formula, space group, functional, bare Drude plasma energy [eV], smallest principal Drude plasma energy ħω_p [eV], lowest plasmon excitation energy [eV], plasmonic figure of merit −ε′/ε″ at 633 nm, opaque-surface solar absorptance α_sol [%]
Sr2PtAgN, P4/mmm, DFT (r2SCAN), 4.00, 3.23, 11.67, 0.15, 50